| Formula | Symmetry | Method | Result |
|---|---|---|---|
| Ge2O12Y5 | C2/m, no. 12 | HSE06 | sizes of the largest moments within atomic spheres (O) 0.18 μB |
| Cl6CoCuK2 | P-1, no. 2 | HSE06 | sizes of the largest moments within atomic spheres (Co) 2.64 μB; sizes of the largest moments within atomic spheres (Cu) 0.63 μB |
| NiSbO2I | P21/m | HSE06 | sizes of the largest moments within atomic spheres (Ni) 1.64 μB |
| C10H12CuN4O6 | P-1 | HSE06 | sizes of the largest moments within atomic spheres (Cu) 0.74 μB |
| FeKMo2O8 | P-3m1, no. 164 | HSE06 | sizes of the largest moments within atomic spheres (Fe) 4.08 μB |
| Cl6CrNaRb2 | Fm-3m, no. 225 | HSE06 | sizes of the largest moments within atomic spheres (Cr) 2.75 μB |
| Cd2Na3O6Pt | C2/m, no. 12 | HSE06 | sizes of the largest moments within atomic spheres (Pt) 0.38 μB; sizes of the largest moments within atomic spheres (O) 0.13 μB |
| Cs2F6MgRb | Fm-3m, no. 225 | HSE06 | sizes of the largest moments within atomic spheres (F) 0.17 μB |